First-principles data

At the r2SCAN level, Bi2O4Pd in P4/ncc, tetragonal (absolute temperature 600 K) shows a lattice thermal conductivity of 2.6 W/(m K), an isotopically pure lattice thermal conductivity of 2.6 W/(m K), a lattice thermal conductivity in 100 nm grains of 2.0 W/(m K), a lattice thermal diffusivity of 1.0 mm²/s, an isochoric heat capacity of 2.47 MJ/(m³ K) and a heat capacity weighted anharmonic linewidth percent of frequency of 4.8.